Calculated properties

cubic manganese zinc carbide (Mn3ZnC) (Pm-3m), (111)-oriented surface, terminated by half a layer of C over Mn3Zn | DFT (r2SCAN) | shift of the outer C atoms toward the vacuum, relative to the slab midplane -0.16 Å
Cu3Au-type Mn3Ge, (110)-oriented surface, terminated by half a layer of Mn over MnGe | DFT (r2SCAN) | shift of the outer Mn atoms toward the vacuum, relative to the slab midplane -0.01 Å
orthorhombic strontium copper oxide (SrCuO2) (Cmcm), (001)-oriented surface, terminated by SrCuO2 over SrCuO2 | DFT (r2SCAN) | shift of the outer Sr atoms toward the vacuum, relative to the slab midplane -0.09 Å | shift of the outer Cu atoms toward the vacuum, relative to the slab midplane -0.05 Å
orthorhombic magnesium sulfate (MgSO4) (Pnma), (100)-oriented surface, terminated by O over S and 3 O | DFT (r2SCAN) | shift of the outer O atoms toward the vacuum, relative to the slab midplane -0.02 Å
La3Co2B2N3 (I4/mmm), (110) surface, ending in half a plane of Co over La3B2N3 | DFT (r2SCAN) | shift of the outer Co atoms toward the vacuum, relative to the slab midplane -0.27 Å
tetragonal iron cobalt germanide (Fe3Co4Ge) (P4/mmm), (101)-oriented surface, terminated by half a layer of FeGe over 2 Co | DFT (r2SCAN) | shift of the outer Fe atoms toward the vacuum, relative to the slab midplane -0.14 Å | shift of the outer Ge atoms toward the vacuum, relative to the slab midplane -0.15 Å
triclinic AgBSe2 (P-1), (01-1)-oriented surface, terminated by Se over Ag | r2SCAN+rVV10 | shift of the outer Se atoms toward the vacuum, relative to the slab midplane 0.05 Å
α-platinum dibismuthide, (001)-oriented surface, terminated by Bi over Pt | r2SCAN+rVV10 | shift of the outer Bi atoms toward the vacuum, relative to the slab midplane -0.09 Å
AgZnScF6 (P-31c), (10-10) surface, ending in Zn (out of ZnSc) over half a plane of F, half a plane of F, Sc (out of ZnSc) and Ag2F4 | DFT (r2SCAN) | shift of the outer Zn atoms toward the vacuum, relative to the slab midplane -0.36 Å
triclinic Ba2Zn2B6O13 (P-1), (001)-oriented surface, terminated by Zn over 2 O | DFT (r2SCAN) | shift of the outer Zn atoms toward the vacuum, relative to the slab midplane -0.40 Å
tetragonal rubidium copper oxide (RbCuO) (I4/mmm), (110)-oriented surface, terminated by 2 Rb over CuO2 | DFT (r2SCAN) | shift of the outer Rb atoms toward the vacuum, relative to the slab midplane 0.07 Å
monoclinic FeAlO(PO4) (P2_1/c), (100)-oriented surface, terminated by Fe over O | r2SCAN+U | shift of the outer Fe atoms toward the vacuum, relative to the slab midplane -1.06 Å
Zr4GeSi (P4/mcc), (001) surface, ending in half a plane of GeSi over 4 Zr | DFT (r2SCAN) | shift of the outer Ge atoms toward the vacuum, relative to the slab midplane -0.10 Å | shift of the outer Si atoms toward the vacuum, relative to the slab midplane -0.20 Å
orthorhombic calcium palladium germanide (Ca2Pd2Ge) (Fdd2), (100)-oriented surface, terminated by half a layer of Ge over CaPd | DFT (r2SCAN) | shift of the outer Ge atoms toward the vacuum, relative to the slab midplane -0.37 Å
ScCu2Si2 (I4/mmm), (101) surface, ending in half a plane of Sc over Cu | DFT (r2SCAN) | shift of the outer Sc atoms toward the vacuum, relative to the slab midplane -0.41 Å
rhombohedral bismuth selenide (Bi10Se3) (R-3m), (10-11)-oriented surface, terminated by Se over Bi and Bi | r2SCAN+rVV10 | shift of the outer Se atoms toward the vacuum, relative to the slab midplane -0.44 Å